Simulation summary

r2SCAN meta-GGA predicts that Mo1 Pd1 Pt6 in P4/mmm has a bulk elastic modulus of 265 GPa. r2SCAN meta-GGA predicts that Co4 La3 Zn2 in C2/m has a bulk elastic modulus of 70 GPa. r2SCAN meta-GGA gives Ni18 Pd3 Ta7 in Pmmn a bulk elastic modulus of 240 GPa. r2SCAN meta-GGA gives Y2TiPt3Si4 in P-4m2 a bulk elastic modulus of 154 GPa. DFT (PBEsol) predicts that Ba3Lu4O9 in R32 has a bulk elastic modulus of 117 GPa. DFT (PBEsol) gives Au1 C1 Hf2 in R3m a bulk elastic modulus of 169 GPa. SOGGA predicts that Co3 V1 Zn2 in P4/mmm has a bulk elastic modulus of 210 GPa. r2SCAN meta-GGA gives Co4 Fe5 Ge1 in R-3m a bulk elastic modulus of 207 GPa. r2SCAN meta-GGA predicts that Fe1 H5 Lu1 in Cmcm has a bulk elastic modulus of 95 GPa. r2SCAN+U gives Ruddlesden–Popper Sr4Cr3O10 a bulk elastic modulus of 158 GPa. r2SCAN+rVV10 gives ordered W0.5Mo0.5S2 in P-6m2 a bulk elastic modulus of 56 GPa. r2SCAN+rVV10 gives B1 P1 Si2 in P222_1 a bulk elastic modulus of 122 GPa. r2SCAN meta-GGA predicts that Ga1 Mg3 Pd2 in Fd-3m has a bulk elastic modulus of 91 GPa. r2SCAN meta-GGA predicts that As1 S1 Y1 in I4/mmm has a bulk elastic modulus of 92 GPa. PET-OMAD-S (machine-learned potential) gives In1 N6 Sc4 Y1 in P3m1 a bulk elastic modulus of 191 GPa. r2SCAN meta-GGA gives BaY2Se4 in Pnma a bulk elastic modulus of 55 GPa. r2SCAN meta-GGA gives Mn1 Ni3 in R-3m a bulk elastic modulus of 187 GPa. r2SCAN+rVV10 gives ZrIr3Si2 in C2/m a bulk elastic modulus of 250 GPa. r2SCAN meta-GGA predicts that B2 Ba1 Nb1 O6 in R-3 has a bulk elastic modulus of 98 GPa. r2SCAN+rVV10 gives Rb1 S2 Sb1 in P-1 a bulk elastic modulus of 22 GPa. r2SCAN meta-GGA gives ordered ZnTe0.25Se0.5S0.25 in I-42m a bulk elastic modulus of 63 GPa. r2SCAN meta-GGA predicts that BaMg4GeSi2 in P4/mmm has a bulk elastic modulus of 55 GPa. r2SCAN meta-GGA predicts that Ca2 Ge3 Ir4 Zn1 in P-4m2 has a bulk elastic modulus of 147 GPa. r2SCAN meta-GGA gives Mg1 Pt2 Sr1 Ti1 in I-4m2 a bulk elastic modulus of 94 GPa. r2SCAN+rVV10 predicts that Bi3 Sb1 Te4 Y8 in R-3m has a bulk elastic modulus of 64 GPa. DFT (PBEsol) predicts that ordered CuIn0.5Al0.5Te0.5Se1.5 in P1 has a bulk elastic modulus of 64 GPa. DFT (PBEsol) gives Ba3 Lu2 O6 in I4/mmm a bulk elastic modulus of 97 GPa. DFT (PBEsol) gives Pt1 Sn1 in Pm-3m a bulk elastic modulus of 142 GPa. r2SCAN meta-GGA gives Al5 Cu4 Ni1 in C2/m a bulk elastic modulus of 134 GPa. PET-MAD-S 1.6 (machine-learned potential) gives B2 Ba2 Mg1 S6 in C2/m a bulk elastic modulus of 44 GPa. r2SCAN+U predicts that Cs12Cu5V6O24 in P-1 has a bulk elastic modulus of 23 GPa. r2SCAN meta-GGA gives Al2 Ni6 Zr3 in Im-3m a bulk elastic modulus of 158 GPa.